DFT results

CaF2(110) covered by Al(111)
functional: r²SCAN+rVV10 with HSE06 band edges
n-type Schottky barrier height: 2.79 eV

ordered In0.25Al0.75As0.5Sb0.5 (R3m)
functional: HSE06
atomic volume: 27.4 Å^3/atom

Zn2FeRh3O8 (R-3m)
functional: r²SCAN+U
rms displacement of Zn along c at 298 K: 0.075 Å
rms thermal displacement of Zn atoms normal to the c axis at 298 K: 0.075 Å
rms displacement of Fe along c at 298 K: 0.070 Å
rms thermal displacement of Fe atoms normal to the c axis at 298 K: 0.074 Å
rms displacement of Rh along c at 298 K: 0.056 Å
rms thermal displacement of Rh atoms normal to the c axis at 298 K: 0.054 Å

CoVO4(110) surface (Cmcm), 13.5 Å slab
functional: PBEsol
largest local spin magnetic moment μ_spin: 0.478 μ_B

BaAgSb, (100) surface slab, ≈7-Å-thick layer with the outermost Ag substituted by Au, indices in the ordered crystal's lattice basis
functional: MS-B86bl
density of electronic states g(E) within roughly 0.2 eV on either side of the Fermi level: 0.500 states/eV per atom

La2NiCoO6 (R-3)
functional: r²SCAN+U
remark: without LO-TO splitting
top zone-centre optical mode: 584 cm-1

Al5As3S3 (Pmm2)
functional: r2SCAN
square of the largest thickness-shear coupling factor k: 2.1 %
highest transverse thin-film piezoelectric coefficient e31,f: 0.22 C m⁻²
maximum harvesting FOM (e31,f)²/(ε_0ε_r): 0.64 GPa

KVCl6 (F-43m), -2% axial strain in the [111] direction
functional: HSE06
computed bandgap energy: 1.98 eV